Calculated properties

## Pt7Cu3 in C2/m, no. 12
r2SCAN meta-GGA results
worst-axis resistivity scaling figure of merit ρ0 × λ: 16.0 ×10⁻¹⁶ Ω m²

## Ba3InGa4 in C2/m, no. 12
r2SCAN meta-GGA results
worst-axis resistivity scaling figure of merit ρ0 × λ: 48.9 ×10⁻¹⁶ Ω m²

## RhNb3S6 in P6322, no. 182
r2SCAN meta-GGA results
worst-axis resistivity scaling figure of merit ρ0 × λ: 69.9 ×10⁻¹⁶ Ω m²

## BaRuIrB2 in I-4m2
r2SCAN meta-GGA results
worst-axis resistivity scaling figure of merit ρ0 × λ: 105 ×10⁻¹⁶ Ω m²

## PtAg5Zn6 in Immm, no. 71
r2SCAN meta-GGA results
worst-axis resistivity scaling figure of merit ρ0 × λ: 12.8 ×10⁻¹⁶ Ω m²

## V5Mo3 in Cmmm
r2SCAN meta-GGA results
worst-axis resistivity scaling figure of merit ρ0 × λ: 6.32 ×10⁻¹⁶ Ω m²

## ScMg2Ru in Immm, no. 71
r2SCAN meta-GGA results
worst-axis resistivity scaling figure of merit ρ0 × λ: 27.2 ×10⁻¹⁶ Ω m²

## Ti3Nb2Mo3 in Immm, no. 71
r2SCAN meta-GGA results
worst-axis resistivity scaling figure of merit ρ0 × λ: 8.63 ×10⁻¹⁶ Ω m²